Simulation summary

Calculations on Rb$_{3}$Au$_{3}$PbSb (space group No. 160) with PBE yield a calculated density of 6.66 g/cc, a decomposition energy (negative if stable) of 67 meV per atom, a cohesive energy of the solid of 2.44 eV/atom and a N(E$_{F}$) of 0.48 per eV per atom. Calculations on NaMgGaH6 (space group P-31c) with r2SCAN yield a calculated density of 2.06 g/cc, a decomposition energy (negative if stable) of 121 meV per atom and a cohesive energy of the solid of 2.26 eV/atom.